Computed values

monoclinic CaZrSi₂O₇ [C2, no. 5], Al substitutional on Si (Al_{Si}), in the growth that favours it most
functional: r2SCAN with HSE06 band edges
formation energy with Fermi level in mid gap: 0.29 eV

CdSe₀.₅Te₀.₅ [P6₃mc, no. 186], random substitutional alloy
functional: HSE06
computed band gap: 1.4 eV

melilite-type Ca₂BeSi₂O₇(001)
functional: HSE06, as a correction to r2SCAN+rVV10
surface ionisation energy by HSE06: 4.03 eV
surface electron affinity by HSE06: -2.90 eV

cubic Sr₆BiO₈ [Fm3̄m, no. 225]
functional: r2SCAN
interband ε2 (0.5 eV): 0.00
interband ε2 (0.75 eV): 0.00
interband ε2 (1 eV): 0.00
interband ε2 (1.25 eV): 0.00
interband ε2 (1.5 eV): 0.00
interband ε2 (2 eV): 0.02

amorphous arsenic-antimony-selenium (27 at.% As, 23 at.% Sb and 50 at.% Se)
functional: r2SCAN+rVV10
remark: a learned potential made the glass
harmonic heat capacity (500 K): 0.280 J/(g K)
harmonic heat capacity (600 K): 0.281 J/(g K)

W3ReMn8 [P3m1]
functional: r2SCAN
density: 13.54 g/cm³
mean distance to the nearest neighbour: 2.427 Å
lattice constant a: 4.661 Å
lattice constant c: 7.671 Å
mean distance from the Re site to its 16 nearest neighbours: 2.762 Å

orthorhombic Pt₄AgTi₄Cu [Pmm2, no. 25]
functional: MS-PBEl
computed band gap: 0.0 eV

monoclinic Sr₂P₂Se₆(100) [P2₁/c, no. 14]
functional: r2SCAN
surface energy: 0.2 J/m²

MgZn7O8 [Cm], Li on Mg's site
functional: DD-RSH-CAM
remark: further charges may be stable
transition level above valence band (0/-1): 1.54 eV
transition level below conduction band (0/-1): 2.83 eV

SrZn2F6 [P-31m], +1% uniaxial strain along [1-100]
functional: r2SCAN
lattice constant a: 5.342 Å
lattice constant c: 5.194 Å
density: 4.330 g/cm³
mean distance to the nearest neighbour: 2.073 Å
shortest distance from F to its first shell of neighbours: 2.025 Å
longest distance from F to its first shell of neighbours: 2.034 Å

monoclinic Mg(NO₃)₂·2H₂O [P2₁/c, no. 14]
functional: r2SCAN+rVV10
formation energy: -1.0 eV per atom
experimental value: formation enthalpy -336.62 kcal/mol for Mg(NO3)2(H2O)2, or -0.97317 eV/atom (298 K)

monoclinic Sr₄IrGe [C2/c, no. 15]
functional: r2SCAN
field gradient Vzz (Ge): 8.06 ×10²¹ V/m²
field gradient's asymmetry (Ge): 0.30
quadrupole coupling size (Ge): 38.2 MHz
highest NQR line (Ge): 6.32 MHz

hexagonal SrInAsO [P6₃mc, no. 186]
functional: r2SCAN
rms displacement at 298 K (O, c): 0.099 Å
rms displacement at 298 K (O, perpendicular to c): 0.107 Å

trigonal TiCrGeC [P3̄m1, no. 164]
functional: r2SCAN
mean spins with what they induce (Cr): 2.29 μB

orthorhombic Cu₅As [Cmmm, no. 65]
functional: r2SCAN
unscreened plasma energy of free electrons: 6.79 eV
least unscreened plasma energy over polarisations: 6.36 eV
lowest plasmon: 16.53 eV
plasmonic quality −ε1/ε2 at 633 nm: 0.50
sunlight absorbed by an opaque piece: 31 %
daylight through a 10 nm film: 30 %

rhombohedral CaLaAsS [R3m, no. 160]
functional: r2SCAN+rVV10
mean Bader charge (Ca): 1.48 e
mean Bader charge (La): 1.75 e
mean Bader charge (As): -1.77 e
mean Bader charge (S): -1.46 e

tetragonal Fe₅Rh₄Pd [P4/mmm, no. 123]
functional: r2SCAN
interband ε2 (3 eV): 22
interband ε2 (5 eV): 6.3

hexagonal K₆CoS₄ [P6₃mc, no. 186], at 300 K
functional: r2SCAN+rVV10
median free path (heat carriers): 28 nm
median speed (heat carriers): 2.2 km/s
median lifetime (heat carriers): 12 ps

tetragonal Y₂Ni₃P₄ [P4̄m2, no. 115]
functional: PBEsol
lowest optical phonon at the zone centre (negative if imaginary): 109.9 cm⁻¹
resistivity from phonons at 300 K (in the basal plane): 26.14 μΩ cm
resistivity from phonons at 300 K (along c): 36.77 μΩ cm
electron-phonon coupling constant λ: 0.325
electrons' mean free path at 300 K: 7.199 nm

P63/mmc CuAlO2(11-20) on Pca21 HfO2(210)
functional: r2SCAN+rVV10 with HSE06 band edges
valence offset (film less substrate): 1.79 eV
conduction offset (film less substrate): -0.75 eV

Cr₂Ga₀.₅Al₀.₅C [P6₃/mmc, no. 194], random substitutional alloy
functional: r2SCAN
formation energy: -0.1 eV per atom

MnCo2Ge [Fm-3m], -4.5% biaxial strain in the (001) plane
functional: PBEsol
lowest optical phonon at the zone centre (negative if imaginary): 206.2 cm⁻¹

tetragonal Ta₄ZnB(102) [P4/nbm, no. 125]
functional: r2SCAN
surface energy: 3.0 J/m²

orthorhombic PaNbO₅ [Pnma, no. 62]
functional: r2SCAN
magnetic moment: 0.0 μB per atom

orthorhombic C₇H₅IO [P2₁2₁2₁, no. 19]
functional: r2SCAN+rVV10
energy above hull: 252 meV/atom
cohesive energy: 5.05 eV/atom
density: 2.34 g/cm³
formation energy with spin-orbit coupling: -0.049 eV/atom

LiSi2N3 [Cmc21], P on Si's site, in the growth that favours it most
functional: r2SCAN with HSE06 band edges
remark: further charges may be stable
formation energy with Fermi level at valence band top (charge +1): -2.13 eV
formation energy with Fermi level at valence band top (charge 0): 3.11 eV
formation energy with Fermi level at valence band top (charge -1): 7.27 eV
formation energy with Fermi level at valence band top (charge -2): 12.89 eV
formation energy with Fermi level at valence band top (charge -3): 18.43 eV

tetragonal Au₂CuAl [I4̄m2, no. 119]
functional: r2SCAN
plasma frequency: 6.77 eV
rms Fermi velocity: 10.7 ×10⁵ m/s
resistivity times mean free path: 11.9 ×10⁻¹⁶ Ω m²
lowest plasma frequency: 5.58 eV
highest plasma frequency: 7.29 eV
resistivity times mean free path along best axis: 10.6 ×10⁻¹⁶ Ω m²

rock-salt aluminum nitride, +1.5% uniaxial strain along [001]
functional: TASK
electron effective mass: 0.33 electron masses

rhombohedral Sr₃CaRh₈ [R3m, no. 160]
functional: HSE06
computed band gap: 0.0 eV

cubic SrCaAgBi [F4̄3m, no. 216], hole transport
functional: r2SCAN+SOC
remark: The undoped crystal's own electrons and holes change the coefficient by 10 μV/K or more up to 10¹⁹ per cm³ at 300 K, up to 10²⁰ at 600 K and up to 10²⁰ at 900 K, and the second set's often at heavier doping and lower temperature too. Those values, of which some even have their sign reversed, hang on the gap, and on giving electrons and holes the same relaxation time. r2SCAN usually makes a gap too narrow. HSE06 gives these bands a gap of 0.05 eV
Seebeck coefficient at 600 K (doping 1e+18 per cm³): -46 μV/K
Seebeck coefficient at 600 K (doping 1e+19 per cm³): -26 μV/K
Seebeck coefficient at 600 K (doping 1e+20 per cm³): 108 μV/K
Seebeck coefficient at 600 K (doping 1e+21 per cm³): 66 μV/K

orthorhombic LuPtGa [Pnma, no. 62]
functional: r2SCAN
states at Fermi level with spin-orbit coupling: 0.43 per eV per atom

tetragonal K₂CaH₄ [I4/mmm, no. 139]
functional: r2SCAN
energy above hull: 28 meV/atom
cohesive energy: 2.30 eV/atom
density: 1.48 g/cm³